First-principles data

| crystal | space group | functional | remark | activation energy for oxygen migration by the vacancy mechanism along the most favourable path [eV] |
|---|---|---|---|---|
| Bi2Al4O9 | Pbam | r²SCAN (on a learned potential's structures, which DFT didn't relax again where its forces were small, with any size correction from that potential's own relaxations) | here with no correction for the supercell's size | 1.39 |